compound	symmetry	functional	result
VCoRhZn	F-43m	DFT-r2SCAN	maximum spin moment within an atomic sphere 1.55 Bohr magnetons
K2CeYO4	P2/m	r2SCAN+U	maximum spin moment within an atomic sphere 0.92 Bohr magnetons
CaFeAgP	P4/nmm	DFT-r2SCAN	maximum spin moment within an atomic sphere 2.40 Bohr magnetons
CaAlIrO6	P-31c	DFT-r2SCAN	maximum spin moment within an atomic sphere 0.68 Bohr magnetons
LiCrCl4	Imma	r2SCAN+U	maximum spin moment within an atomic sphere 2.74 Bohr magnetons; stabilization energy of the best altermagnetic state over the best competing magnetic state -14 meV per magnetic atom
MnZn5	Cm	DFT-r2SCAN	maximum spin moment within an atomic sphere 3.66 Bohr magnetons
CsHgMoCl6	P312	r2SCAN+U+rVV10	maximum spin moment within an atomic sphere 2.15 Bohr magnetons
CrRh	C2/m	DFT-r2SCAN	maximum spin moment within an atomic sphere 2.89 Bohr magnetons
TiVCu4Zn2	P4/mmm	DFT-r2SCAN	maximum spin moment within an atomic sphere 1.61 Bohr magnetons
TiFeSi2	Immm	DFT-r2SCAN	maximum spin moment within an atomic sphere 1.63 Bohr magnetons; stabilization energy of the best altermagnetic state over the best competing magnetic state -13 meV per magnetic atom
C2H8Cl2MnN4O2	Iba2	r2SCAN+rVV10	maximum spin moment within an atomic sphere 4.13 Bohr magnetons; average spin splitting in the highest 1 eV of occupied states 0.013 eV; avg. spin splitting (CBM to CBM + 1 eV) 0.007 eV; stabilization energy of the best altermagnetic state over the best competing magnetic state -0.1 meV per magnetic atom
CeHPo	P-6m2	DFT-r2SCAN	maximum spin moment within an atomic sphere 0.95 Bohr magnetons
TlCoCrSe3	P2_1/m	DFT-r2SCAN	maximum spin moment within an atomic sphere 2.93 Bohr magnetons
LiCu2BP2O8(OH)2	P2_12_12_1	r2SCAN+U	maximum spin moment within an atomic sphere 0.75 Bohr magnetons; average spin splitting in the highest 1 eV of occupied states 0.003 eV; avg. spin splitting (CBM to CBM + 1 eV) 0.00 eV; stabilization energy of the best altermagnetic state over the best competing magnetic state -0.1 meV per magnetic atom
SrY2Mg	P4mm	DFT-r2SCAN	maximum spin moment within an atomic sphere 0.41 Bohr magnetons
BaYb2Si3O10	P2_1/m	DFT-r2SCAN	maximum spin moment within an atomic sphere 0.94 Bohr magnetons; stabilization energy of the best altermagnetic state over the best competing magnetic state -1.4 meV per magnetic atom